| Formula | Symmetry | Case | expt. | Functional | Remark | G0W0 ionization potential of the most stable surface [eV] | Surface electron affinity χ at the G_0W_0 level [eV] |
|---|---|---|---|---|---|---|---|
| 1T-HfS2(0001) | No. 164 | - | - | band alignment in G0W0 (on r2SCAN's bands) | - | 7.20 | 5.07 |
| Sc2Zr8O19(001) | No. 115 | - | - | band alignment in G0W0 (on r2SCAN's bands) | about 1.1 eV more on a face of like energy; a learned potential puts a cut that couldn't be used 0.24 J/m² lower; the crystal distorts in a learned potential | 7.48 | 2.68 |
| Sr3CaO4 | Pm-3m | (100) surface | - | band alignment in G0W0 (on r2SCAN's bands) | from the mean of two faces 0.6 eV apart | 5.31 | -0.48 |
| SiC | P-3m1 | (0001) surface | SiC (4H, P63mc): surface electron affinity 3.1 eV ((0001) face); SiC (cubic, F-43m): surface ionisation energy 7 eV (photoemission threshold) | band alignment in G0W0 (on r2SCAN's bands) | - | 5.41 | 3.87 |
| Si2Se3S(100) | No. 4 | - | - | band alignment in G0W0 (on r2SCAN's bands) | - | 7.31 | 3.15 |